{"compound": "Rb₃SrHg₂F₉", "space_group": "P3̄m1", "method": "r2SCAN meta-GGA", "E_f [eV per atom]": -2.65}
{"compound": "Dy₅Tl₃", "space_group": "P6₃/mcm", "method": "r2SCAN meta-GGA", "E_f [eV per atom]": -0.45}
{"compound": "Ta₆NbPd", "space_group": "Cmmm", "method": "r2SCAN meta-GGA", "E_f [eV per atom]": -0.06}
{"compound": "Sc₃AsTe₃", "space_group": "P2₁/m", "method": "r2SCAN meta-GGA", "E_f [eV per atom]": -1.43}
{"compound": "Y₂Pt₈As", "space_group": "Amm2", "method": "r2SCAN meta-GGA", "E_f [eV per atom]": -0.85}
{"compound": "Bi2GaSe4Cl", "space_group": "C2/m", "method": "r2SCAN+rVV10", "E_f [eV per atom]": -0.61}
{"compound": "Sn₆As₂Se₃S", "space_group": "C2/m", "method": "r2SCAN+rVV10", "E_f [eV per atom]": -0.29}
{"compound": "Ba₂Cd₂Au₄ZnAg", "space_group": "C222", "method": "OFR2", "E_f [eV per atom]": -0.49}
{"compound": "BaMgPt₂In", "space_group": "I4̄m2", "method": "PET-OMat-S (machine-learned potential)", "E_f [eV per atom]": -0.74}
{"compound": "BaLa2ZnTe5", "space_group": "I4/mcm", "method": "PET-MAD-S 1.6 (machine-learned potential)", "E_f [eV per atom]": -1.63}
{"compound": "Dy₂Co₂Al", "space_group": "Immm", "method": "r2SCAN meta-GGA", "E_f [eV per atom]": -0.30}
{"compound": "Pb₂Hg₂SSe₃", "space_group": "R3m", "method": "r2SCAN+rVV10", "E_f [eV per atom]": -0.30}